crystal & space group & functional & result \\
\hline
AlP & P4$_2$/mnm & PET-OMat-S+D3(BJ) (machine-learned potential) & volume of the conventional unit cell (Z = 4) 169.5 Å³; volume per atom 21.19 Å³ \\
Rb$_2$CrSnCl$_6$ & C2/m & r2SCAN+U+rVV10 & volume of the conventional unit cell 568.2 Å³; number of atoms in the cell 20 \\